When YRh$_{3}$As$_{2}$ (C2/m, No. 12) is calculated with r²SCAN, the ΔE$_{f}$ is -0.94 eV atom⁻¹.